Simulation summary

When Cu2MoO5 (C2/m) is calculated with r²SCAN+U, the cell volume is 371.2 Å³ and the number of atoms in the cell is 32.

When Rb2LaTi2O6F (I4/mmm, no. 139) is calculated with DFT-HSE06, the cell volume is 344.6 Å³, the number of formula units Z is 2 and the volume per atom is 14.36 Å³.

We ran MACE-MPA-0 (machine-learned potential) on LuGaSn (Imma, no. 74) and found that its cell volume (Z = 4) is 283.4 Å³.

We ran DFT-PBE on wurtzite AlSb and found that its cell volume is 120.3 Å³, its number of formula units Z is 2 and its volume per atom is 30.06 Å³.

When Pd4In3 (R-3, no. 148) is calculated with DFT-r2SCAN, the cell volume (hexagonal axes, Z = 6) is 719.9 Å³.

When CaS2 (Immm, no. 71) is calculated with HISS, the cell volume is 140.4 Å³ and the number of atoms in the cell is 6.

When rock-salt VH (Fm-3m) is calculated with LAK, the cell volume (8 atoms) is 62.21 Å³ and the volume per atom is 7.776 Å³.

When Hg2PbSnS4 (Cmmm, no. 65) is calculated with DFT-PBEsol, the cell volume is 355.9 Å³ and the number of atoms in the cell is 16.

We ran SevenNet-l3i5 (machine-learned potential) on NaCl-type ScSb and found that its cell volume (Z = 4) is 204.7 Å³ and its volume per atom is 25.58 Å³.

When Cd2ZnBeTe4 (I-4) is calculated with DFT-PBEsol, the cell volume (16 atoms) is 464.5 Å³.

When Sr3Y2P4 (Pmc2_1, no. 26) is calculated with DFT-r2SCAN, the cell volume (Z = 8) is 1947 Å³ and the volume per atom is 27.04 Å³.

We ran DFT-r2SCAN on ZnAlSbSe (R3m, no. 160) and found that its cell volume (hexagonal axes, 12 atoms) is 314.8 Å³ and its volume per atom is 26.23 Å³.